Simulation summary

Q: What does r2SCAN with the gap of HSE06, with independent particles give for Aurivillius-phase strontium bismuth niobium oxide in #36?
A: The film k at 248 nm is 0.40 and the n_film(248 nm) is 3.21.